First-principles data

Cu3N [Pm-3m], on the r2SCAN structure
functional: HSE06 hybrid DFT
theoretical Eg (direct): 1.61 eV
lab value: Cu3N (Pm-3m): smallest direct gap 2.22 eV (film, deposited at N2 flow ratio 0.7, 5.0 Pa, Tauc plot)

FeSi-type AlPd, ε_biax = +1% in the (001) plane
functional: PET-MAD-S 1.6 (machine-learned potential)
lowest q = 0 optical phonon frequency ν_opt (minus sign if imaginary): 117.8 cm⁻¹

FrCu3SeS [P3m1]
functional: r2SCAN+rVV10 shifted to the HSE06 gap
n(E ⊥ c) at 589 nm: 2.57
refractive index at 589 nm for light polarized along c: 2.16

CsAlF4 [P-62m]
functional: r2SCAN meta-GGA
frequency of the strongest IR mode: 634 cm⁻¹
intensity of the strongest IR band: 408 km/mol
total intensity of the IR-active modes: 1684 km/mol
ωLO,max: 730 cm⁻¹

orthorhombic ScMnBa2S5 [Cmc2_1, orthorhombic]
functional: r2SCAN+rVV10
TN: 114 K
magnetic transition temperature from mean-field theory (MFT): 330 K
asymptotic Curie temperature: -190 K
spin-wave bandwidth: 45 meV
highest magnon speed: 23 km/s

Ti2Se [P63/mmc], -3.6% biaxial strain in the (0001) plane
functional: HSE06 hybrid DFT
lowest q = 0 optical phonon frequency ν_opt (minus sign if imaginary): 105.0 cm⁻¹

PbRuCl6 [C2/m]
functional: r2SCAN+rVV10
volume per atom: 27.1 Å3/atom

glassy Se0.64As0.36
functional: r2SCAN+rVV10
remark: a learned potential made the glass
density: 4.374 g/cc
elastic modulus: 13.6 GPa
average coordination number: 2.36
mean bond length: 2.419 Å
energy of formation ΔEf: -0.0271 eV per atom

SrMg2As2 [P-3m1], interstitial H
functional: HSE06 hybrid DFT
trap level Et − Ev (+1/-1): 0.90 eV
trap depth Ec − Et (+1/-1): 1.05 eV

monoclinic Ho2SmPmN4 [P2/m, monoclinic]
functional: r2SCAN shifted to the HSE06 gap
long-wavelength refractive index: 3.34
optical dielectric constant: 11.1
RI at 589 nm: 2.81
birefringence Δn at long wavelengths: 0.033
optical anisotropy Δn (589 nm): 0.019
lowest photon energy with direct absorption coefficient α_dir ≥ 1 μm⁻¹: 0.94 eV

K3AlF6 [Fm-3m], -2% biaxial strain in the (001) plane
functional: GW (G0W0@r2SCAN)
theoretical direct gap Eg,dir: 10.74 eV

Y3MgAgAu2Ga2 [Amm2]
functional: r2SCAN meta-GGA
second-order elastic constant C44: 36.4 GPa
second-order elastic constant C55: 50.2 GPa
second-order elastic constant C66: 55.8 GPa